DFT results

PET-MAD-S 1.6 (machine-learned potential) run on TaN (P-62m), at 6 GPa finished: lowest optical phonon frequency at Γ (imaginary shown as negative) = 165.2 cm-1
LDA run on RbCl2F (P4/mmm) finished: lowest optical phonon frequency at Γ (imaginary shown as negative) = 46.51 cm-1
SevenNet-l3i5 (machine-learned potential) run on K3AgO2 (No. 72) finished: lowest optical phonon frequency at Γ (imaginary shown as negative) = 41.72 cm-1
HSE06 run on stannite Cu2CdSiTe4, biaxially strained by +1.5% in the (001) plane finished: lowest optical phonon frequency at Γ (imaginary shown as negative) = 45.19 cm-1
HSE06 run on Ba4O3 (No. 215), under biaxial strain of +3.6% in the (111) plane, other dimensions fixed finished: lowest optical phonon frequency at Γ (imaginary shown as negative) = 80.08 cm-1
HSE06 run on Ti2Sn (P63/mmc), -3% biaxial strain in the (0001) plane finished: lowest optical phonon frequency at Γ (imaginary shown as negative) = 80.61 cm-1
PBEsol run on MoIr (No. 187) finished: lowest optical phonon frequency at Γ (imaginary shown as negative) = 162.3 cm-1, ρab (phonon-limited, 300 K) = 9.549 micro-ohm cm, phonon-limited resistivity along the c axis at 300 K = 10.17 micro-ohm cm, electron-phonon coupling constant λ = 0.475, conduction-electron mean free path at 300 K = 6.748 nm
AM05 run on β-ZrSi (Cmcm) finished: lowest optical phonon frequency at Γ (imaginary shown as negative) = 165.4 cm-1